DFT results

Crystal; Symmetry; Functional; Remark; Result
NaSrAs; F-43m; CAM-B3LYP; -; volume of the unit cell (12 atoms) 371.7 Å³
Ba4Ag3AuAs2P2; Imm2; DFT (PBEsol); doubtful: it relaxed to a cell whose proportions differ from the given one's by over 8%; "cell volume V 620.0 Å³; number of formula units Z 2"
LuTi2Se4; C2/m; r2SCAN meta-GGA; -; "unit-cell volume 314.9 Å³; number of atoms in the cell 14"
InAlGa2As4; Cm; MACE-MPA-0 (machine-learned potential); -; "unit cell volume 402.5 Å³; number of formula units Z 2"
NbMo2CrN2; P4mm; r2SCAN meta-GGA; doubtful; unit cell volume (6 atoms) 72.53 Å³
Ba2CoB2O6; R-3m; SevenNet-0 (machine-learned potential); -; "unit cell volume (hexagonal axes) 430.2 Å³; number of atoms in the cell 33; volume per atom 13.04 Å³"
HoNiSb; F-43m; vdW-DF2; -; unit cell volume (12 atoms) 276.0 Å³
TiO2; P6_222; DFT (PBE); -; volume of the conventional unit cell (Z = 3) 180.1 Å³